First-principles data

Task: estimate the r2SCAN result for KNaPrTaO₅ [P4/nmm] (T = 300 K).
Answer: κL 2.7 W/mK, kL (no isotope scattering) 2.7 W/mK, lattice thermal conductivity at a grain size of 100 nm 2.0 W/mK, lattice heat diffusivity 1.2 mm²/s, CV/V 2.20 MJ/(m³ K) and heat-capacity-weighted phonon–phonon linewidth in per cent of frequency 3.9

Q: What does r2SCAN give for MgAlBO₄ [Pnma] (T = 300 K)?
A: The κL is 19 W/mK, the kL (no isotope scattering) is 19 W/mK, the lattice thermal conductivity at a grain size of 100 nm is 12 W/mK, the lattice heat diffusivity is 6.7 mm²/s, the CV/V is 2.86 MJ/(m³ K) and the heat-capacity-weighted phonon–phonon linewidth in per cent of frequency is 0.95.

Q: What does r2SCAN give for N-melilite (Y₂Si₃O₃N₄) (T = 600 K)?
A: The κL is 2.6 W/mK, the kL (no isotope scattering) is 2.6 W/mK, the lattice thermal conductivity at a grain size of 100 nm is 2.3 W/mK, the lattice heat diffusivity is 0.86 mm²/s, the CV/V is 3.05 MJ/(m³ K) and the heat-capacity-weighted phonon–phonon linewidth in per cent of frequency is 4.7.

Q: What does r2SCAN give for Sr₂ZnGe₂OS₆ [P-42₁m] (T = 300 K)?
A: The κL is 2.0 W/mK, the kL (no isotope scattering) is 2.0 W/mK, the lattice thermal conductivity at a grain size of 100 nm is 1.3 W/mK, the lattice heat diffusivity is 1.2 mm²/s, the CV/V is 1.59 MJ/(m³ K) and the heat-capacity-weighted phonon–phonon linewidth in per cent of frequency is 2.4.

Task: estimate the r2SCAN+rVV10 result for Ba₄CaTe₅ [R-3m] (T = 300 K).
Answer: a-axis phonon thermal conductivity κph 3.8 W/mK, lattice thermal conductivity κl in the b direction 3.8 W/mK and lattice thermal conductivity along the c axis 3.9 W/mK

Task: estimate the r2SCAN result for LiGaSe2 [Pna21] (at 300 K).
Answer: a-axis phonon thermal conductivity κph 7.5 W/mK, lattice thermal conductivity κl in the b direction 7.1 W/mK and lattice thermal conductivity along the c axis 8.5 W/mK

Q: What does r2SCAN+U+rVV10 give for β-titanium(III) bromide (T = 300 K)?
A: The a-axis phonon thermal conductivity κph is 0.72 W/mK, the lattice thermal conductivity κl in the b direction is 0.72 W/mK and the lattice thermal conductivity along the c axis is 9.6 W/mK.

Q: What does r2SCAN give for NdBi₂O₄Br [P4/mmm] (T = 300 K)?
A: The a-axis phonon thermal conductivity κph is 8.6 W/mK, the lattice thermal conductivity κl in the b direction is 8.6 W/mK and the lattice thermal conductivity along the c axis is 1.3 W/mK.

Task: estimate the r2SCAN result for Ca₂HfSnO₆ [P2₁/c] (T = 600 K).
Answer: κL 3.1 W/mK, kL (no isotope scattering) 3.1 W/mK, lattice thermal conductivity at a grain size of 100 nm 2.6 W/mK, lattice heat diffusivity 1.0 mm²/s, CV/V 3.10 MJ/(m³ K) and heat-capacity-weighted phonon–phonon linewidth in per cent of frequency 4.7

Task: estimate the r2SCAN+U result for CoAs₂O₆ [P-31m] (T = 600 K).
Answer: κL 9.0 W/mK, kL (no isotope scattering) 9.0 W/mK, lattice thermal conductivity at a grain size of 100 nm 6.8 W/mK, lattice heat diffusivity 2.4 mm²/s, CV/V 3.74 MJ/(m³ K) and heat-capacity-weighted phonon–phonon linewidth in per cent of frequency 2.0

Task: estimate the r2SCAN+U result for BiNi2FeO6 [R3] (at 600 K).
Answer: κL 4.5 W/mK, kL (no isotope scattering) 4.5 W/mK, lattice thermal conductivity at a grain size of 100 nm 3.0 W/mK, lattice heat diffusivity 1.3 mm²/s, CV/V 3.54 MJ/(m³ K) and heat-capacity-weighted phonon–phonon linewidth in per cent of frequency 3.5

Q: What does r2SCAN give for beta-dialuminium titanium pentaoxide [Cmcm] (T = 600 K)?
A: The κL is 6.3 W/mK, the kL (no isotope scattering) is 6.3 W/mK, the lattice thermal conductivity at a grain size of 100 nm is 4.5 W/mK, the lattice heat diffusivity is 1.7 mm²/s, the CV/V is 3.64 MJ/(m³ K) and the heat-capacity-weighted phonon–phonon linewidth in per cent of frequency is 5.4.